First-principles data

Mg$_{4}$Sb$_{2}$O$_{9}$ (space group P$\bar{1}$, No. 2); r²SCAN; unit cell volume 325.8 Å³; number of atoms in the cell 30
KHTe (space group P1, No. 1); r²SCAN (remark: doubtful); unit cell volume 177.5 Å³; number of atoms in the cell 6
MgB$_{2}$SiN$_{4}$ (space group I$\bar{4}$2m, No. 121); r²SCAN; cell volume V (Z = 2) 129.0 Å³
HfCd$_{7}$Sn$_{8}$Sb$_{8}$As$_{8}$ (space group P1, No. 1); r2SCAN+rVV10; volume of the unit cell (32 atoms) 999.7 Å³